First-principles data

formula; space group; system; method; bandgap from single-shot GW on top of r²SCAN+U with SOC [eV]; conduction-band-edge exchange splitting ΔE_ex (G₀W₀/r²SCAN+U, with SOC) [eV]
VTa2O6; P4_2/mnm; start: r²SCAN+U; G0W0 from r²SCAN+U with spin-orbit coupling; 1.00; 0.00